compound	space group	case	theory	remark	result	measured
TiMoNi14	P4/mmm	-	r2SCAN + spin-orbit coupling	-	net spin magnetization 0.33 T	-
VO(SeO3)·H2O	P-1	-	r2SCAN+U+rVV10	-	Se a-axis RMS displacement at 298 K 0.091 angstrom; √⟨u_b²⟩ of Se at 298 K 0.096 angstrom; rms thermal displacement of Se atoms parallel to c at 298 K 0.079 angstrom; O a-axis RMS displacement at 298 K 0.118 angstrom; √⟨u_b²⟩ of O at 298 K 0.115 angstrom; rms thermal displacement of O atoms parallel to c at 298 K 0.114 angstrom	-
MnF3	P321	-	r2SCAN+U shifted to the HSE06 gap	-	refractive index extrapolated to infinite wavelength 1.76; high-frequency dielectric constant 3.09; index of refraction at 589 nm 1.86; Δn (long-wavelength limit) 0.061; double refraction for 589 nm light 0.083; direct-transition absorption onset at α = 1 × 10⁴ cm⁻¹ 2.61 eV	-
Hf3Pd3BiSb2	P-62m	-	WC	-	N(E) within ~0.4 eV of EF 0.619 states/eV per atom	-
Sr2PdAl6	P-3m1	-	r2SCAN meta-GGA	-	imaginary part of the interband dielectric function at 3 eV 12; imaginary part of the interband dielectric function at 5 eV 5.0	-
trititanium pentoxide (Ti3O5)	C2/m	T = 600 K	r2SCAN+U	-	wavenumber below which vibrational modes carry 50% of the heat current 95 cm⁻¹; wavenumber below which vibrational modes carry 90% of the heat current 352 cm⁻¹	-
Nb4AuGaC2	P-6m2	-	r2SCAN meta-GGA	-	N_4d(EF) of Nb in states/(eV·Nb atom) 0.58; N_5d(EF) of Au in states/(eV·Au atom) 0.14; N_4s(EF) of Ga in states/(eV·Ga atom) 0.004; N_4p(EF) of Ga in states/(eV·Ga atom) 0.089; N_2p(EF) of C in states/(eV·C atom) 0.045	-
WCoB	Pnma	-	r2SCAN + spin-orbit coupling	The undoped crystal's own electrons and holes change the coefficient by 10 μV/K or more up to 10²¹ per cm³ at 300 K, up to 10²¹ at 600 K and up to 10²¹ at 900 K, and the second set's often at heavier doping and lower temperature too. Those values, of which some even have their sign reversed, hang on the overlap, and on giving electrons and holes the same relaxation time. r2SCAN can close a real gap. HSE06 gives these bands no gap	undoped electrical conductivity over relaxation time along the c axis at room temperature 54 ×10¹⁸ per Ω m s; undoped electrical conductivity over relaxation time along the c axis at 600 K 55 ×10¹⁸ per Ω m s; undoped electrical conductivity over relaxation time along the c axis at 900 K 58 ×10¹⁸ per Ω m s	-
BaMoO4(112) (I41/a) covered by CoSi2(110) (Fm-3m), coincidence cell 2	-	-	r2SCAN+rVV10	-	shortest film–substrate distance 1.69 angstrom; dipole potential step across the interface 1.11 eV	-
Nb2Cu	P4/nmm	-	r2SCAN meta-GGA	-	worst-axis ρ0λ 14.8 ×10⁻¹⁶ Ω m²	-
Sr2CrMoO6	C2/m	-	r2SCAN+U	-	volume per atom 12 Å3/atom	-
ordered Cs0.5K0.5Br	R-3m	-	r2SCAN+SOC	-	conduction-band effective mass 0.39 m_0	-
K2Mn3V2O8(CO3)	P63/m	-	r2SCAN+U	-	bulk modulus divided by modulus of rigidity 2.24; P-wave velocity VP 5.96 km/s; transverse speed of sound 3.15 km/s; average speed of sound 3.52 km/s; Debye characteristic temperature 438 K; amorphous limit of the lattice thermal conductivity 1.2 W/m-K	-
FrFeTe2	Immm	-	r2SCAN+rVV10	-	modulus of the Fe atomic spin moment with SO coupling 3.34 μB	-
FeSb2O3Br2	P-1	-	r2SCAN+U+rVV10	-	electric field gradient Vzz at Fe 16.3 ×10²¹ V/m²; Fe-site field-gradient asymmetry parameter 0.32	-
VMnAlB2	Amm2	-	r2SCAN meta-GGA	-	N_3d(EF) of V in states/(eV·V atom) 1.30; N_3d(EF) of Mn in states/(eV·Mn atom) 0.78; N_3p(EF) of Al in states/(eV·Al atom) 0.11; N_2p(EF) of B in states/(eV·B atom) 0.098	-
Y5RhZn4	P4/mmm	-	r2SCAN meta-GGA	-	worst-axis ρ0λ 19.7 ×10⁻¹⁶ Ω m²	-
C8H17BrN2	P21	-	r2SCAN+rVV10	-	electron effective mass for density of states calculations 4.2 m_0; effective density of states for electrons at room temperature 2.2e+20 cm⁻³; splitting between the lowest and second-lowest conduction bands 0.24 eV; mh* 6.9 m_0; DOS effective mass m*_DOS (holes) 7.1 m_0; effective density of states in the valence band at room temperature 4.7e+20 cm⁻³	-
LiAlTe2O8	C2/m	-	DFT-LDA	doubtful: it includes the strain energy of another functional's geometry	E_form -1.7 eV atom⁻¹	-
Sr2ZrVO6	P21/c	-	r2SCAN+U	-	magnetic ordering (Curie) temperature 22 K; magnetic transition temperature (MFA) 32 K; Curie–Weiss temperature 32 K; bandwidth of the spin-wave dispersion 41 meV; spin-wave stiffness constant D 60 meV Å²; exchange stiffness constant 0.19 pJ/m	-
SbBrO2F6	P2/c	-	r2SCAN+rVV10	-	effective mass of electrons at an angle of 8° to the crystallographic a axis 1.2 m_0; electron mass 8° off the ab-plane normal 5.3 m_0	-
Rh3ZnGa2	P4/mmm	-	r2SCAN meta-GGA	-	N_4d(EF) of Rh in states/(eV·Rh atom) 0.32; N_3d(EF) of Zn in states/(eV·Zn atom) 0.010; N_4s(EF) of Ga in states/(eV·Ga atom) 0.012; N_4p(EF) of Ga in states/(eV·Ga atom) 0.083	-
Pd11In5	P2/m	-	r2SCAN meta-GGA	-	worst-axis ρ0λ 25.0 ×10⁻¹⁶ Ω m²	-
YAg3Te3	R-3	n-type carriers	r2SCAN + spin-orbit coupling	The undoped crystal's own electrons and holes change the coefficient by 10 μV/K or more up to 10¹⁸ per cm³ at 900 K, and the second set's often at heavier doping and lower temperature too. Those values hang on the gap, and on giving electrons and holes the same relaxation time. r2SCAN usually makes a gap too narrow. HSE06 gives these bands a gap of 1.48 eV	300 K Seebeck coefficient when doped to 1e+18 carriers per cubic centimeter -458 μV/K; 300 K Seebeck coefficient when doped to 1e+19 carriers per cubic centimeter -289 μV/K; 300 K Seebeck coefficient when doped to 1e+20 carriers per cubic centimeter -181 μV/K; 300 K Seebeck coefficient when doped to 1e+21 carriers per cubic centimeter -69 μV/K	-
InBNP	C2/m	-	HSE03	-	conduction-band effective mass 0.52 m_0	-
TlMnBr6	C2/m	-	HSE06 hybrid DFT	-	largest unsigned sphere-projected magnetic moment among manganese sites 3.97 μB	-
gamma-tellurium dioxide	-	Te vacancy (V_Te)	r2SCAN with HSE06 band edges	-	(1+/0) charge transition level below the CBM 3.53 eV; (0/4-) charge transition level above the VBM 1.74 eV; (0/4-) charge transition level below the CBM 2.51 eV	-
chalcopyrite copper gallium sulfide	-	-	HSE06 hybrid DFT	doubtful: two programs disagree under PBEsol	calculated energy gap 2.2 eV	band gap 2.49 eV (chalcopyrite, direct)
MnGeF4	Pmn21	-	r2SCAN+U	-	electron effective mass for density of states calculations 1.2 m_0; effective density of states for electrons at room temperature 3.4e+19 cm⁻³; separation between the lowest conduction band and the next one of the same spin 0.01 eV; mh* 3.2 m_0; DOS effective mass m*_DOS (holes) 4.2 m_0; effective density of states in the valence band at room temperature 2.2e+20 cm⁻³	-
NiPtBi2	P-3m1	-	DFT-LDA	-	calculated energy gap 0.0 eV	-
ordered Ba1.5Sr0.5N2Br	P1	-	DFT-LDA	-	volume per atom 22 Å3/atom	-
ScAu6Zn	C2/m	C2/m order	MACE-MPA-0 (machine-learned potential)	-	vt (polycrystal) 1.081 km/s; Debye temperature ΘD from the average sound velocity 140.0 K	-